Computed values

## Tl24CdZn7Cl40 (I-4m2)
HSEsol results
conventional cell volume: 3963 Å³
number of atoms in the cell: 144